Computed values

formula, space group, functional, result
Y6InAs2Se3, C2/m, r2SCAN+rVV10, (ρλ)_max (worst transport axis) 35.3 ×10⁻¹⁶ Ω m²
monoclinic Ba6 Br2 Cl1 N3, C2/m, r2SCAN+rVV10 shifted to the HSE06 gap, computed optical absorption onset relative to Eg 0.48 eV; direct absorption onset at α = 10 μm⁻¹ 2.97 eV; α_dir(589 nm) 0.19 per μm; maximum theoretical PV efficiency for a 0.5-micrometer-thick absorber (direct absorption only) 13.3 %